## Ga2Ir2La in P4/nmm
r²SCAN results
mean interband ε2 from 800 to 2500 nm: 30

## Zn2Hg2CdTe5 in R3m
r²SCAN results
lowest optical phonon at the zone centre (negative if imaginary): 17.95 cm⁻¹

## In4Ra3O9 in R-3m
r²SCAN results
distance to the next valence band: 0.00 eV

## Hf3P4 in R-3m
r²SCAN+rVV10 results
calculated band gap: 0.0 eV

## ZnCuRuLa2 in P2_1/m, 99Ru Mössbauer spectrum
r²SCAN results
isomer shift against Ru metal (Ru): 0.02 mm/s
quadrupole coupling (Ru): -1.06 mm/s
field gradient Vzz (Ru): -13.7 ×10²¹ V/m²
field gradient's asymmetry (Ru): 0.10

## Rh3TiHf2 in Immm
r²SCAN results
plasma frequency: 3.49 eV
rms Fermi velocity: 4.25 ×10⁵ m/s
resistivity times mean free path: 18.5 ×10⁻¹⁶ Ω m²
lowest plasma frequency: 2.51 eV
highest plasma frequency: 3.98 eV
resistivity times mean free path along best axis: 15.0 ×10⁻¹⁶ Ω m²

## MoZrP in P-62m
r²SCAN results
plasma frequency: 2.33 eV
rms Fermi velocity: 2.94 ×10⁵ m/s
resistivity times mean free path: 28.9 ×10⁻¹⁶ Ω m²
lowest plasma frequency: 1.91 eV
highest plasma frequency: 2.99 eV
resistivity times mean free path along best axis: 18.0 ×10⁻¹⁶ Ω m²

## non-crystalline Ga3Se7
r²SCAN+rVV10 results
remark: a learned potential made the glass; its conductivities tend to be high
Cahill-Pohl minimum thermal conductivity at 300 K: 0.33 W/(m K)
Cahill-Pohl minimum thermal conductivity at high temperature: 0.34 W/(m K)
longitudinal speed of sound: 2.63 km/s
transverse speed of sound: 1.46 km/s

## Tm2O2S(0001) on a MoSe2(0001) substrate
r²SCAN+rVV10 results
work of separation: 0.381 J/m²
shortest distance across: 3.16 Å
interface dipole: 0.0417 eV

## Ca2PO3N in Pnma
HSE06 results
calculated band gap: 5.5 eV

## BiAuCs2 in Cmcm
SG4 results
mean electron mass: 0.21 electron masses

## Ge4SSeTe2 in R3m, at 3 GPa
GGA-PBEsol results
calculated smallest direct gap: 0.192 eV